{"formula": "CoNiCu", "sg": "P4mm", "xc": "BEEF-vdW", "remark": "another spin order may be lower", "total magnetization per formula unit [μB]": 2.20}
{"formula": "hexagonal Mo₂CrB₆P₁₂", "sg": "P6̄2m, #189", "xc": "hybrid DFT (HSE06)", "total magnetization per formula unit [μB]": 0.00}
{"formula": "orthorhombic NaHgPO₄", "sg": "Cmcm, #63", "xc": "DFT (r2SCAN)", "total magnetization per formula unit [μB]": 0.00}
{"formula": "tetragonal Sr₈MgFe₄WO₂₀", "sg": "P4/n, #85", "xc": "r2SCAN+U", "remark": "the magnetic order is undecided", "total magnetization per formula unit [μB]": 16.00}